- Fe2CeSi2 (I4/mmm, #139): GGA-PBEsol volume 15 Å3/atom
- ordered BeSn0.5Si0.5As2 (I-4, #82): PET-MAD-S 1.6+D3(BJ) (machine-learned potential) volume 20 Å3/atom